Simulation summary

formula  space group  functional  remark  enthalpy of formation [eV atom⁻¹]  experiment
Mg4NiSiH4  P-42m  r2SCAN  -  -0.23  -
AlSb  Cmcm  PBE  doubtful: it includes the strain energy of another functional's geometry  0.06  AlSb (zincblende, F-43m): formation enthalpy = -50.4 kJ/mol, or -0.261 eV/atom (298.15 K)
LaRh5Pd2In9  Amm2  r2SCAN  -  -0.54  -
ZrSiAs  P4/nmm  PBEsol  -  -0.85  -